First-principles data

* UMn4P2 [P42/mnm]: DFT-LDA unit cell volume (Z = 2) 169.8 Å³, volume per atom 12.13 Å³
* CdZnS2 [R-3m]: PET-OMat-S (machine-learned potential) unit cell volume (hexagonal axes) 224.3 Å³, number of atoms in the cell 12
* CoPtGeSi [Pmn21, #31]: r2SCAN meta-GGA unit cell volume (Z = 2) 112.0 Å³
* Ti3TaMn4 [C2/m]: PET-OMat-S (machine-learned potential) unit cell volume (Z = 4) 433.8 Å³, volume per atom 13.56 Å³